First-principles data

| Compound | Symmetry | System | Method | Remark | Surface energy [J/m²] |
|---|---|---|---|---|---|
| tetragonal intermetallic WRe3(212) | P42/mmc | - | r2SCAN meta-GGA | - | 3.41 |
| rhombohedral PbGeTe2(10-17) | R3m | - | r2SCAN+rVV10 | - | 0.37 |
| SiCH4Br | Pbca | (120) surface | r2SCAN meta-GGA | - | 0.04 |
| tetragonal intermetallic Ti2NbZn(100) | I4/mmm | t_film = 7.9 Å | HSE06 hybrid DFT | doubtful: it includes the strain energy of another functional's geometry | 1.98 |
| ZrTi3N3 | Cm | (31-1) surface | DFT (PBEsol) | - | 1.73 |
| K3YV2O8 | P-3m1 | (01-12) surface | r2SCAN meta-GGA | - | 0.53 |
| LiScSe2 | R-3m | (10-17) surface | r2SCAN+rVV10 | - | 0.57 |
| monoclinic neodymium copper telluride (Nd2CuTe4) | P21 | (11-1) slab | r2SCAN meta-GGA | - | 0.43 |
| Cu3Nb2O8 | P-1 | (112) surface, ending in O over O | r2SCAN meta-GGA | - | 0.79 |
| tetragonal NaSrTaWO6(100) | P4mm | - | r2SCAN meta-GGA | - | 1.27 |
| orthorhombic intermetallic La3Cu(021) | Cmcm | outermost layer La, subsurface LaCu | r2SCAN meta-GGA | - | 0.90 |
| rhombohedral hafnium niobium oxide (HfNb3O6) | R-3 | (10-11) slab | r2SCAN meta-GGA | - | 1.04 |